Crystal & Space group & Theory & Result \\
\hline
rhombohedral Ir$_3$Re & R$\bar{3}$ & r2SCAN & volume of the unit cell (hexagonal axes, Z = 9) 513.4 Å³ \\
tetragonal HfO$_8$Si$_2$Sn & I$\bar{4}$m2 & PBEsol & cell volume V (Z = 2) 257.3 Å³ \\
rhombohedral Br$_6$CdTi & R$\bar{3}$ & r2SCAN & unit-cell volume (hexagonal axes) 679.5 Å³; number of atoms in the cell 24; volume per atom 28.31 Å³ \\
hexagonal AuLuO$_2$ & P6$_3$/mmc & r2SCAN+rVV10 & unit cell volume 123.4 Å³; number of atoms in the cell 8 \\
Ga6PAs4Sb & P3m1 & GFN1-xTB (tight binding) & volume of the unit cell (12 atoms) 294.4 Å³; volume per atom 24.53 Å³ \\
hexagonal BaBi & P$\bar{6}$m2 & r2SCAN & volume of the conventional unit cell 184.2 Å³; number of atoms in the cell 4 \\
tetragonal BaGa$_2$Te$_4$ & P4/nbm & HISS & cell volume 494.6 Å³; number of atoms in the cell 14; volume per atom 35.33 Å³ \\
tetragonal BaO$_4$Pb$_3$ & I4mm & SevenNet-0 (machine-learned potential) & cell volume (16 atoms) 341.5 Å³; volume per atom 21.34 Å³ \\